First-principles data

According to LDA, CoOF (space group P41212) (spins 90° spiral) (remark: doubtful) has a relative energy vs. the run started with all spins parallel of 20.63 meV per Co atom.